Calculations on Cu3O4Sr (Pm-3n) with r2SCAN+U yield a total spin moment of 0.00 μB/formula unit.
With DFT-PBEsol, we obtain for NbNiCo4 (F-43m) a total spin moment of 3.87 μB/formula unit.